Computed values

Task: estimate the r2SCAN+SOC result for Mg5Pt6Al in Immm.
Answer: DOS near EF (about ±0.4 eV) 0.219 states/eV per atom

Q: What does r2SCAN with HSE06 band edges give for Au on In's site in ZnInGaO4 in R3m?
A: The no. of unpaired e⁻ (charge +2) is 0.00, the no. of unpaired e⁻ (charge +1) is 1, the no. of unpaired e⁻ (charge 0) is 0.00 and the no. of unpaired e⁻ (charge -1) is 1.

Task: estimate the r2SCAN result for a neutral Sn-on-Ge antisite defect (next to 1 Ge and 3 Sn) in Ge5Si4Sn7 in No. 1 (32-atom cell, from the pure elements) (remark: doubtful: it includes the strain energy of another functional's geometry).
Answer: formation energy 0.23 eV

Q: What does PBEsol give for a (001)-oriented surface of CMg2Y6 in No. 12 (11.4 Å film)?
A: The DOS near EF (about ±0.2 eV) is 1.637 states/eV per atom.

Task: estimate the r2SCAN+U result for B4CuLi6O10 in No. 2.
Answer: energy above hull (E_hull) 6 meV per atom and ρ 2.58 g/cm³

Q: What does r2SCAN with HSE06 band edges give for interstitial vanadium in N3Sr2V in No. 15?
A: The no. of unpaired e⁻ (charge +5) is 0.00, the no. of unpaired e⁻ (charge +4) is 1, the no. of unpaired e⁻ (charge +3) is 2 and the no. of unpaired e⁻ (charge +2) is 3.

Q: What does r2SCAN give for SrSc2O4 in Ama2?
A: The lowest zone-center optical phonon frequency (negative if imaginary) is -54.02 cm-1, the direction-averaged optical dielectric constant is 3.265 and the polarization-averaged long-wavelength refractive index is 1.807.

Q: What does r2SCAN+rVV10 give for S4Sr2V in No. 34?
A: The B0 is 40 GPa.

Task: estimate the r2SCAN result for Ba2In2O5 in No. 46 (at 600 K).
Answer: wavenumber below which vibrational modes carry 50% of the heat current 42 cm-1 and wavenumber below which vibrational modes carry 90% of the heat current 197 cm-1

Q: What does r2SCAN give for Cu2F9K3Pb in No. 164?
A: The heat of formation is -2.43 eV per atom.

Q: What does r2SCAN+rVV10 with the gap of HSE06, with independent particles give for Ba2Mn2OSb2 in No. 194?
A: The thin-film extinction coefficient (k) at λ = 365 nm is 1.78 and the refractive index n of the film at 365 nm is 2.72.

Task: estimate the PBEsol result for AsBa2O6Y in No. 225.
Answer: mean atomic volume 13.7 Å^3/atom

Task: estimate the r2SCAN result for As2NV4 in No. 55.
Answer: EFG tensor eigenvalue Vzz for As -8.23 ×10²¹ V/m², asymmetry parameter of the electric field gradient at As 0.79, magnitude of the As quadrupole coupling constant 61.9 MHz, As NQR frequency ν_NQR (highest line) 34.0 MHz, EFG tensor eigenvalue Vzz for N -1.19 ×10²¹ V/m² and asymmetry parameter of the electric field gradient at N 0.00

Task: estimate the r2SCAN+rVV10 result for As4Ba3Ca3P2 in No. 189.
Answer: r.m.s. amplitude of thermal vibration of Ba along the c-axis at T = 298 K 0.100 angstrom, root-mean-square displacement of barium perpendicular to the c axis at 298 K 0.102 angstrom, r.m.s. amplitude of thermal vibration of Ca along the c-axis at T = 298 K 0.112 angstrom, root-mean-square displacement of calcium perpendicular to the c axis at 298 K 0.107 angstrom, r.m.s. amplitude of thermal vibration of As along the c-axis at T = 298 K 0.098 angstrom and root-mean-square displacement of arsenic perpendicular to the c axis at 298 K 0.118 angstrom

Task: estimate the r2SCAN and HSE06 result for CaCu2O6Sr3 in No. 8.
Answer: maximum e33 over all directions 0.20 C m⁻², effective d33 along the optimum direction 0.9 pC/N, highest shear-mode piezoelectric charge coefficient 1.9 pC/N, hydrostatic d coefficient magnitude 0.5 pC/N, longitudinal g_max 9.9 mV m/N and (k_t²)_max 0.2 %

Q: What does r2SCAN give for NiRhSi2 in No. 99?
A: The EFG tensor eigenvalue Vzz for Ni is -1.12 ×10²¹ V/m², the asymmetry parameter of the electric field gradient at Ni is 0.00, the magnitude of the Ni quadrupole coupling constant is 4.38 MHz, the Ni NQR frequency ν_NQR (highest line) is 2.19 MHz, the EFG tensor eigenvalue Vzz for Rh is -4.38 ×10²¹ V/m² and the asymmetry parameter of the electric field gradient at Rh is 0.00.